Compound	Symmetry	Method	Result
tetragonal ZnV2O4	I4_1/a, tetragonal	r²SCAN+U	nearest neighbours (Zn–O) 1.97 Å; nearest neighbours (V–O) 2.00 Å
orthorhombic CuMnPu2O8	Cmmm, orthorhombic	r²SCAN+U	nearest neighbours (Mn–O) 1.86 Å; nearest neighbours (Cu–O) 1.89 Å; nearest neighbours (Pu–O) 2.07 Å
monoclinic Ti6CS2	C2/m, monoclinic	r²SCAN	nearest neighbours (Ti–C) 2.10 Å; nearest neighbours (Ti–S) 2.45 Å
monoclinic Ca2AtCl3	C2/m, monoclinic	r²SCAN+rVV10	nearest neighbours (Ca–Cl) 2.72 Å; nearest neighbours (Ca–At) 3.19 Å
tetragonal NiPtAu2	P4mm, tetragonal	r²SCAN	nearest neighbours (Ni–Pt) 2.56 Å; nearest neighbours (Ni–Au) 2.68 Å; nearest neighbours (Au–Au) 2.82 Å
monoclinic NH4VP2O7	P2_1/c, monoclinic	r²SCAN+U	nearest neighbours (N–H) 1.02 Å; nearest neighbours (P–O) 1.50 Å; nearest neighbours (V–O) 1.95 Å
monoclinic Na3MnSiO4(BO3)	P2_1/m, monoclinic	r²SCAN+U	nearest neighbours (B–O) 1.32 Å; nearest neighbours (Si–O) 1.61 Å; nearest neighbours (Mn–O) 1.89 Å; nearest neighbours (Na–O) 2.24 Å
tetragonal LaFe2B2	I4/mmm, tetragonal	r²SCAN	nearest neighbours (Fe–B) 2.01 Å; nearest neighbours (La–B) 3.08 Å
triclinic Cu(C2SO4F3)2·4H2O	P-1, triclinic	r²SCAN+U+rVV10	nearest neighbours (H–O) 0.97 Å; nearest neighbours (C–O) 1.24 Å; nearest neighbours (C–F) 1.34 Å; nearest neighbours (S–O) 1.42 Å; nearest neighbours (S–F) 1.57 Å; nearest neighbours (Cu–O) 1.96 Å
cubic AlPuO3	Pm-3m, cubic	r²SCAN	nearest neighbours (Al–O) 1.87 Å; nearest neighbours (Pu–O) 2.65 Å
Zr2Pt9Ga	P4/mmm	r²SCAN	nearest neighbours (Pt–Ga) 2.78 Å; nearest neighbours (Pt–Pt) 2.78 Å; nearest neighbours (Zr–Pt) 2.81 Å
Y4MgRu3	P4/mmm	r²SCAN	nearest neighbours (Y–Ru) 2.94 Å; nearest neighbours (Y–Mg) 3.08 Å
triclinic C15H10BF2NO	P-1, triclinic	r²SCAN+rVV10	nearest neighbours (C–H) 1.08 Å; nearest neighbours (C–O) 1.33 Å; nearest neighbours (C–N) 1.35 Å; nearest neighbours (C–C) 1.36 Å; nearest neighbours (B–F) 1.39 Å
monoclinic Tl2InPuCl6	P2_1/c, monoclinic	r²SCAN+U	nearest neighbours (Pu–Cl) 2.72 Å; nearest neighbours (In–Cl) 3.14 Å; nearest neighbours (Tl–Cl) 3.14 Å
rhombohedral UNpN4	R-3m, rhombohedral	r²SCAN	nearest neighbours (Np–N) 2.26 Å; nearest neighbours (U–N) 2.27 Å
orthorhombic Ti5Ag	Cmmm, orthorhombic	r²SCAN	nearest neighbours (Ti–Ti) 2.77 Å; nearest neighbours (Ti–Ag) 2.90 Å
monoclinic Na3Li2ReO6	C2/m, monoclinic	r²SCAN	nearest neighbours (Re–O) 1.88 Å; nearest neighbours (Li–O) 2.14 Å; nearest neighbours (Na–O) 2.27 Å
LaAuGa2	Cmcm	r²SCAN	nearest neighbours (Ga–Ga) 2.50 Å; nearest neighbours (Au–Ga) 2.54 Å; nearest neighbours (La–Au) 3.33 Å
rhombohedral Ba4MgRe2O12	R3m, rhombohedral	r²SCAN	nearest neighbours (Re–O) 1.81 Å; nearest neighbours (Mg–O) 2.03 Å; nearest neighbours (Ba–O) 2.80 Å
trigonal RbPbNpCl6	P-31c, trigonal	r²SCAN+U	nearest neighbours (Np–Cl) 2.76 Å; nearest neighbours (Pb–Cl) 2.90 Å; nearest neighbours (Rb–Cl) 3.33 Å
triclinic C11H5F4NO	P-1, triclinic	r²SCAN+rVV10	nearest neighbours (H–N) 1.02 Å; nearest neighbours (C–H) 1.08 Å; nearest neighbours (C–O) 1.25 Å; nearest neighbours (C–F) 1.32 Å; nearest neighbours (C–C) 1.37 Å
monoclinic Y2CuAgSn2	Pm, monoclinic	r²SCAN	nearest neighbours (Cu–Sn) 2.76 Å; nearest neighbours (Y–Cu) 2.80 Å; nearest neighbours (Ag–Sn) 2.85 Å
trigonal CaEu(OH)2Br2	P3m1, trigonal	r²SCAN	nearest neighbours (O–H) 0.97 Å; nearest neighbours (Ca–O) 2.40 Å; nearest neighbours (Eu–O) 2.43 Å; nearest neighbours (H–Br) 2.82 Å
rhombohedral InCrSe2	R3m, rhombohedral	r²SCAN	nearest neighbours (Cr–Se) 2.56 Å; nearest neighbours (In–Se) 3.19 Å
triclinic Ag5Au4Al	P-1, triclinic	r²SCAN	nearest neighbours (Au–Al) 2.72 Å; nearest neighbours (Ag–Ag) 2.81 Å; nearest neighbours (Ag–Au) 2.82 Å
Sc5MgRh6	Immm	r²SCAN	nearest neighbours (Sc–Rh) 2.71 Å; nearest neighbours (Mg–Rh) 2.78 Å
monoclinic Zr3Rh2Si4	C2/m, monoclinic	r²SCAN	nearest neighbours (Rh–Si) 2.35 Å; nearest neighbours (Zr–Si) 2.69 Å
tetragonal AlTiN2	P4/mmm, tetragonal	r²SCAN	nearest neighbours (Al–N) 2.07 Å; nearest neighbours (Ti–N) 2.07 Å
rhombohedral Mg2HfTi	R3m, rhombohedral	r²SCAN	nearest neighbours (Hf–Ti) 2.90 Å; nearest neighbours (Mg–Ti) 3.08 Å; nearest neighbours (Mg–Mg) 3.12 Å
Cs2AgNiCl6	I4/mmm	r²SCAN+U+rVV10	nearest neighbours (Ni–Cl) 2.31 Å; nearest neighbours (Ag–Cl) 2.50 Å; nearest neighbours (Cs–Cl) 3.52 Å
trigonal KSrSmBr6	P-31c, trigonal	r²SCAN+rVV10	nearest neighbours (Sm–Br) 2.86 Å; nearest neighbours (Sr–Br) 3.03 Å; nearest neighbours (K–Br) 3.25 Å
monoclinic Rb3PaU2Se6	C2/m, monoclinic	r²SCAN+rVV10	nearest neighbours (Pa–Se) 2.92 Å; nearest neighbours (U–Se) 2.96 Å; nearest neighbours (Rb–Se) 3.39 Å